Formula	Symmetry	Functional	Remark	Result
BaMg4Si3	P4/mmm	r²SCAN	metallic, and in good metals electrons carry most of the heat	bulk over shear modulus 1.16; longitudinal sound speed 6.42 km/s; transverse sound speed 4.07 km/s; mean sound speed 4.47 km/s; Debye temperature 469 K; minimum lattice thermal conductivity 1.0 W/(m K)
LiMnF4·H2O	Pnma	HSE	-	sizes of the largest moments within atomic spheres (Mn) 3.29 μB